crystal & symmetry & method & compression modulus [GPa] \\
\hline
YPS$_4$ & P$\bar{1}$ & r2SCAN+rVV10 & 23 \\
Cd2SiTe4 & I-42m & PET-MAD-S 1.6+D3(BJ) (machine-learned potential) & 27 \\